Computed values

compound & symmetry & case & functional & result \\
\hline
YMn2Si2 & I4/mmm & (001) surface, slab: large & RPBE & RPBE-calculated hydrogen adsorption energy ΔE_H* -0.22 eV; RPBE-calculated sulfur adsorption energy ΔE_S* -3.01 eV; DFT-RPBE ΔΔE_ads(H − S) 2.80 eV \\
tetragonal Sr8Ru15As16 & #115 & (001) face, slab: large & RPBE & RPBE-calculated hydrogen adsorption energy ΔE_H* 0.25 eV \\